{"formula": "IrP3H3", "sg": "C2/m", "xc": "r²SCAN", "cell volume per atom [Å³ per atom]": 12.1}